According to r2SCAN+U, Ca$_{8}$La$_{8}$Co$_{7}$InNb$_{8}$O$_{48}$ [P1, No. 1] has a volume of the conventional unit cell (80 atoms) of 1002 Å³.
According to r2SCAN+rVV10, CsAg3Ca4Br12 [Im-3] has a unit cell volume of 1226 Å³, a number of formula units Z of 2 and a volume per atom of 30.66 Å³.
According to r2SCAN+rVV10, Ge$_{5}$Se$_{2}$I$_{6}$ [C2/m, No. 12] has a unit cell volume (Z = 2) of 811.2 Å³.
At the GFN1-xTB (tight binding) level, PbSi$_{4}$Ge$_{5}$ [I$\bar{4}$m2, No. 119] shows a cell volume V of 494.5 Å³, a number of formula units Z of 2 and a volume per atom of 24.73 Å³.
At the r2SCAN level, Cu$_{6}$InSn [Pmm2, No. 25] shows a cell volume of 119.5 Å³ and a number of formula units Z of 1.
At the GAM level, tungsten triselenide [Im$\bar{3}$, No. 204] shows a unit cell volume of 761.3 Å³ and a number of atoms in the cell of 32.
At the PBEsol level, SrPbCuO$_{3}$ [C2/c, No. 15] shows a cell volume of 347.5 Å³ and a number of formula units Z of 4.
According to r2SCAN, gallium(II) selenide [I4/mmm, No. 139] has a unit cell volume of 163.4 Å³ and a number of atoms in the cell of 8.
According to r2SCAN, Li$_{2}$HgSn [Fm$\bar{3}$m, No. 225] has a volume of the conventional unit cell of 297.6 Å³ and a number of formula units Z of 4.
At the r2SCAN level, MnSi3P5 [P1] shows a unit cell volume (Z = 1) of 143.5 Å³ and a volume per atom of 15.95 Å³.
At the BEEF-vdW level, RbIn$_{4}$ [I4/mmm, No. 139] shows a unit cell volume of 349.4 Å³ and a number of formula units Z of 2.
At the PBE level, NaGaSi2O6 [C2/c] shows a unit-cell volume (40 atoms) of 436.8 Å³ and a volume per atom of 10.92 Å³.
According to SevenNet-0 (machine-learned potential), Cd$_{8}$Zn$_{2}$SeS$_{7}$Te$_{2}$ [C2, No. 5] has a volume of the conventional unit cell (40 atoms) of 1081 Å³.
At the PET-OMat-S (machine-learned potential) level, Li$_{3}$Ti$_{3}$Ir$_{3}$Sn$_{2}$Si [Imm2, No. 44] shows a unit cell volume of 359.5 Å³ and a number of formula units Z of 2.
According to PBE, Cu$_{2}$Sc$_{6}$S$_{7}$ [R$\bar{3}$, No. 148] has a cell volume (hexagonal axes) of 786.1 Å³, a number of formula units Z of 3 and a volume per atom of 17.47 Å³.
At the r2SCAN level, La$_{2}$Cu$_{3}$Zn$_{4}$Al [P$\bar{4}$m2, No. 115] shows a conventional cell volume of 186.0 Å³ and a number of atoms in the cell of 10.
At the PBEsol level, Sc2In2YN5 [Imm2] shows a unit cell volume (Z = 2) of 248.1 Å³.
At the PBEsol level, LaBi3Al4O12 [Im-3m] shows a unit cell volume of 424.7 Å³ and a number of atoms in the cell of 40.
At the r2SCAN+D3(BJ) level, AlB$_{7}$N$_{8}$ [Fmm2, No. 42] shows a cell volume of 598.3 Å³ and a number of formula units Z of 4.
At the PBEsol level, LiLuRh$_{2}$ [Fm$\bar{3}$m, No. 225] shows a cell volume V of 243.8 Å³ and a number of atoms in the cell of 16.
According to PET-OMAD-S (machine-learned potential), AuCu$_{2}$In [P$\bar{3}$m1, No. 164] has a unit cell volume (4 atoms) of 62.80 Å³.
According to PBEsol, NiCo$_{3}$Si$_{4}$ [R3, No. 146] has a volume of the unit cell (hexagonal axes) of 255.9 Å³ and a number of atoms in the cell of 24.
At the r2SCAN level, Rb$_{3}$LuGe$_{3}$O$_{9}$ [Pnma, No. 62] shows a cell volume (Z = 4) of 1152 Å³.
At the PBEsol level, yttrium niobate [P$\bar{4}$m2, No. 115] shows a cell volume V of 67.57 Å³ and a number of formula units Z of 1.